Simulation summary

## La3Cu3BiSb3 in C2, #5, (010) surface
DFT-r2SCAN results
remark: may be polar
E_surf: 1.02 J/m²

## Ag5CdBeAl5Te12 in C2, #5, (10-1) surface
DFT-r2SCAN results
E_surf: 0.35 J/m²

## BeThN2 in I-42d, #122, (310) surface
DFT-r2SCAN results
remark: perhaps lowered by a distortion
E_surf: 0.33 J/m²

## Pd5Ag in Cmmm, #65, (010) surface, 11.7 Å film
rev-vdW-DF2 results
remark: doubtful: it includes the strain energy of another functional's geometry
E_surf: 1.91 J/m²

## ErGa6 in P4/nbm, #125, (100) surface
DFT-r2SCAN results
E_surf: 0.82 J/m²

## SrAl2GeO6 in P21/c, #14, (10-1) surface
DFT-r2SCAN results
E_surf: 1.20 J/m²

## 2H-cuprous chromite, (21-30) surface
r2SCAN+U results
E_surf: 1.50 J/m²

## L12 Ag3In, (110) surface, outermost layer half a plane of AgIn, subsurface 2 Ag
DFT-r2SCAN results
E_surf: 0.91 J/m²

## Al2(B3O7)(OH) in Pnma, #62, (001) surface, outermost layer O, subsurface 2 Al
DFT-r2SCAN results
E_surf: 0.98 J/m²

## Rh5CuAl6 in Immm, #71, (001) surface, 6.4 Å film
r2SCAN+rVV10+SOC results
remark: doubtful: it includes the strain energy of another functional's geometry
E_surf: 2.01 J/m²

## Ni4Ga3Si in R3, #146, (01-12) surface, no spin
DFT-r2SCAN results
E_surf: 1.63 J/m²

## Nb3GaSi5 in P3121, #152, (30-32) surface
DFT-r2SCAN results
E_surf: 2.19 J/m²

## TaWMo in Fmm2, #42, (111) surface
DFT-r2SCAN results
E_surf: 3.39 J/m²

## lithium telluride in P63/mmc, #194, (11-21) surface
r2SCAN+rVV10 results
E_surf: 0.33 J/m²

## bismuth oxyselenide in I4/mmm, #139, (103) surface
DFT-r2SCAN results
E_surf: 0.47 J/m²

## ReGaSi in Fdd2, #43, (010) surface
r2SCAN+rVV10 results
E_surf: 2.24 J/m²